DFT results

With rVV10, we obtain for NS2O in P-1 a lowest optical phonon at the zone centre (negative if imaginary) of 38.82 cm⁻¹.